Mg2NCl in R-3m by HSE06 -> cell volume (hexagonal axes) 167.0 Å³, number of atoms in the cell 12